First-principles data

With DFT (LDA), we obtain for Sr2NbZrS2O4 (space group I4/m) a cell volume (20 atoms) of 318.4 Å³.

Calculations on Ag$_3$Bi$_2$SbS$_6$ (space group P$\bar{3}$m1, trigonal) with DFT (LDA) yield a volume of the conventional unit cell of 246.2 Å³, a number of formula units Z of 1 and a volume per atom of 20.52 Å³.

With DFT (r2SCAN), we obtain for HfTi3Mo2C4N2 (space group C2) a volume of the conventional unit cell of 249.9 Å³, a number of formula units Z of 2 and a volume per atom of 10.41 Å³.

Calculations on HfZrCN (space group I$\bar{4}$m2, tetragonal) with DFT (PBEsol) yield a cell volume of 192.6 Å³ and a number of formula units Z of 4.